Crystal & Space group & Functional & Remark & Total magnetic moment [μB per formula unit] \\
\hline
Bi$_6$TaO$_{12}$ & R$\bar{3}$ & r²SCAN & - & 0.00 \\
CsHg$_2$InF$_6$ & I$\bar{4}$ & r2SCAN+rVV10 & - & 0.00 \\
PtNi$_2$Zn & I$\bar{4}$m2 & r2SCAN+rVV10 & - & 1.51 \\
RuCo$_2$MnNi$_4$ & P$\bar{4}$m2 & GGA-PBE & another spin order may be lower & 9.15 \\
Zn$_{16}$In$_2$O$_{19}$ & Immm & r²SCAN & - & 0.00 \\
Ru$_3$Ge & Fm$\bar{3}$m & r²SCAN & another spin order may be lower & 3.13 \\
BaCu2O2 & I41/amd & r2SCANh & - & 0.00 \\
Ca$_2$Ga$_2$O$_5$ & Ima2 & r²SCAN & - & 0.00 \\
TiNb5C6 & C2/m & GGA-PBEsol & - & 0.00 \\
CoAu$_3$ & Pm$\bar{3}$m & LDA & not the ground state; doubtful & 1.67 \\
FeB$_2$O$_4$ & C2/c & GGA-PBEsol & not the ground state & 4.00 \\
Mn$_6$Al$_2$BC & R$\bar{3}$m & GGA-PBEsol & another spin order may be lower & 9.10 \\
LiCr$_2$As$_2$ & P$\bar{4}$m2 & r²SCAN & - & 7.0 \\
Sr2GeO3 & Pbcn & r²SCAN & - & 0.00 \\
thortveitite-type In2Ge2O7 & C2/m & r²SCAN & - & 0.00 \\
TaRh$_2$ & Pnma & r²SCAN & - & 0.00 \\
TmRhGe & Pnma & r²SCAN & 4f moments left out & 0.00 \\
C$_{14}$H$_{11}$GdN$_2$O$_{11}$ & P$\bar{1}$ & r2SCAN+rVV10 & - & 0.00 \\
NiGaSb & F-43m & r²SCAN & - & 0.00 \\
AlCrO$_4$F & R3m & r2SCAN+rVV10 & - & 0.00 \\
CaOsS$_3$ & Pm$\bar{3}$m & GGA-PBEsol & another spin order may be lower & 1.65 \\
Cs$_2$PaI$_8$ & C2/m & r2SCAN+rVV10 & - & 0.08 \\
Sc2Pd5Bi3 & C2/c & r2SCAN+rVV10 & - & 0.00 \\
HfNbMn$_2$ & P4/mmm & r2SCAN+rVV10 & other calculations of this phase find no net moment & 0.56 \\
rock-salt vanadium nitride & - & SCAN & in its own antiferromagnetic order & 0.00 \\
S$_2$Br$_2$ (disulfur dibromide) & Aea2 & r2SCAN+rVV10 & - & 0.00 \\
kieserite-type MnSeO$_4$·H$_2$O & - & r2SCAN+U+rVV10 & - & 0.00 \\
K2CdMnF6 & No. 123 & PBE+U & - & 0.00 \\
HfPd$_3$ & P6$_3$/mmc & r²SCAN & - & 0.00 \\
Na3U2PuS6 & C2/m & r²SCAN & - & 11.00 \\
Cr$_3$SiP & P$\bar{4}$2$_1$m & GGA-PBEsol & another spin order may be lower & 0.81 \\
Ac$_3$Ni$_2$AlO$_9$ & P$\bar{3}$m1 & r2SCAN+U & - & 2.00 \\